| Compound | Space group | Case | Method | Energy of formation [eV per atom] |
|---|---|---|---|---|
| Li2In2TeSe3 | C2 | - | r2SCAN | -0.98 |
| Al₄Y₆CdMg | P4/mmm | 2 + 2 superlattice | HSE06 | -0.43 |